Simulation summary

Within r²SCAN+rVV10, PbFI on In2Se3-oct is found to have an interlayer adhesion energy of 10.9 meV/Å² and an interlayer distance d of 3.63 Å.